First-principles data

Task: estimate the EAM (force field) result for NiCuAl (P3m1) (remark: doubtful: it relaxed to a cell whose proportions differ from the given one's by over 8%).
Answer: unit cell volume 39.30 Å³ and number of formula units Z 1

Q: What does r2SCAN0 give for low kalsilite (AlKSiO4)?
A: The unit-cell volume is 198.8 Å³ and the number of formula units Z is 2.

Q: What does HSE give for MgTe (R3m)?
A: The cell volume V (hexagonal axes) is 607.7 Å³ and the number of formula units Z is 9.

Q: What does r2SCAN+rVV10 give for La4SeS5 (Immm)?
A: The unit cell volume is 575.4 Å³ and the number of formula units Z is 2.

Task: estimate the r2SCAN+rVV10 result for C6H6ON2S2 (P2_1).
Answer: volume of the unit cell (34 atoms) 378.1 Å³

Q: What does r²SCAN give for TiPtCu (I4mm)?
A: The unit cell volume (Z = 2) is 86.22 Å³.

Task: estimate the r2SCAN+SOC result for Rh3TiHf2 (P4/mmm).
Answer: cell volume 97.95 Å³ and number of atoms in the cell 6

Q: What does r2SCAN+rVV10 give for Mo2WMgSe6 (P1)?
A: The conventional cell volume is 211.1 Å³ and the number of atoms in the cell is 10.